UPaSbN2 [No. 107] | DFT (r2SCAN) | saturation magnetization 0.24 T | Fermi-level spin polarization 99 %